HfTiMn3Al [#160] | r2SCAN | cell volume (hexagonal axes, 18 atoms): 279.0 Å³ | volume per atom: 15.50 Å³
B2 CoGa | PBE | cell volume: 24.15 Å³ | number of atoms in the cell: 2
Mo [#225] | r²SCAN+rVV10 | cell volume: 63.28 Å³ | number of atoms in the cell: 4 | volume per atom: 15.82 Å³
PbGe3 [P-4m2] | r2SCAN | cell volume (Z = 1): 108.4 Å³